Computed values

We ran r2SCAN meta-GGA on Ba2MgZn3In4 [P-4m2, No. 115] and found that its resistivity times mean free path along worst axis is 19.7 ×10⁻¹⁶ Ω m².
We ran r2SCAN meta-GGA on ScRu4Ge3 [I4/mmm, No. 139] and found that its resistivity times mean free path along worst axis is 22.8 ×10⁻¹⁶ Ω m².
We ran r2SCAN meta-GGA on ZrIr3B2 [P6/mmm, No. 191] and found that its resistivity times mean free path along worst axis is 24.4 ×10⁻¹⁶ Ω m².
When Zr2VRh5 [Pbam, No. 55] is calculated with r2SCAN meta-GGA, the resistivity times mean free path along worst axis is 20.9 ×10⁻¹⁶ Ω m² and the spin polarisation of current is 2 %.
When YIn [Pnma, No. 62] is calculated with r2SCAN meta-GGA, the resistivity times mean free path along worst axis is 34.9 ×10⁻¹⁶ Ω m².
When La3Rh2Ge7 [Cmmm, No. 65] is calculated with r2SCAN meta-GGA, the resistivity times mean free path along worst axis is 38.0 ×10⁻¹⁶ Ω m².
When Ti4Ta2In3N3 [C2/c] is calculated with r2SCAN meta-GGA, the resistivity times mean free path along worst axis is 32.7 ×10⁻¹⁶ Ω m².
When Gd2Re2C3 [C2/m] is calculated with r2SCAN meta-GGA, the resistivity times mean free path along worst axis is 42.2 ×10⁻¹⁶ Ω m².
When Magnéli phase V5O9 [P-1, No. 2] is calculated with r²SCAN+U, the resistivity times mean free path along worst axis is 668 ×10⁻¹⁶ Ω m² and the spin polarisation of current is 100 %.
We ran r2SCAN meta-GGA on Ni5P2 [Ibam, No. 72] and found that its resistivity times mean free path along worst axis is 16.7 ×10⁻¹⁶ Ω m².
When Li9Al4Sn5 [P-3m1, No. 164] is calculated with r2SCAN meta-GGA, the resistivity times mean free path along worst axis is 31.5 ×10⁻¹⁶ Ω m².
We ran r2SCAN meta-GGA on VW4Cr3 [P4/mmm] and found that its resistivity times mean free path along worst axis is 11.4 ×10⁻¹⁶ Ω m².
When EuY2Cu2Al7 [R-3m, No. 166] is calculated with r2SCAN meta-GGA, the resistivity times mean free path along worst axis is 31.6 ×10⁻¹⁶ Ω m².
When FePd9Ag2 [P4/mmm, No. 123] is calculated with r2SCAN meta-GGA, the resistivity times mean free path along worst axis is 10.5 ×10⁻¹⁶ Ω m² and the spin polarisation of current is 49 %.
When NiRh3Ir [P-1, No. 2] is calculated with r2SCAN meta-GGA, the resistivity times mean free path along worst axis is 7.40 ×10⁻¹⁶ Ω m² and the spin polarisation of current is -39 %.
We ran r2SCAN meta-GGA on Sc2Zn3Ga [Fmmm, No. 69] and found that its resistivity times mean free path along worst axis is 17.4 ×10⁻¹⁶ Ω m² and its spin polarisation of current is 2 %.
We ran r2SCAN meta-GGA on Sr4PdAg3 [Pmm2] and found that its resistivity times mean free path along worst axis is 32.9 ×10⁻¹⁶ Ω m².
When Ti3AlO [Cmcm, No. 63] is calculated with r2SCAN meta-GGA, the resistivity times mean free path along worst axis is 28.4 ×10⁻¹⁶ Ω m².
When Na3CeCr2Se6 [C2/m, No. 12] is calculated with r2SCAN meta-GGA, the resistivity times mean free path along worst axis is 494 ×10⁻¹⁶ Ω m² and the spin polarisation of current is 100 %.
When ScTa5C4 [C2/m, No. 12] is calculated with r2SCAN meta-GGA, the resistivity times mean free path along worst axis is 30.5 ×10⁻¹⁶ Ω m².
When TaCoB4 [P6/mmm, No. 191] is calculated with r2SCAN meta-GGA, the resistivity times mean free path along worst axis is 31.6 ×10⁻¹⁶ Ω m².
We ran r2SCAN meta-GGA on SrLa8Co2 [C2/m, No. 12] and found that its resistivity times mean free path along worst axis is 37.2 ×10⁻¹⁶ Ω m².
We ran r2SCAN meta-GGA on Ca3Ag2Ge4 [C2/m, No. 12] and found that its resistivity times mean free path along worst axis is 50.7 ×10⁻¹⁶ Ω m².
We ran r2SCAN meta-GGA on BaAl2Sn2 [P4/nmm, No. 129] and found that its resistivity times mean free path along worst axis is 105 ×10⁻¹⁶ Ω m².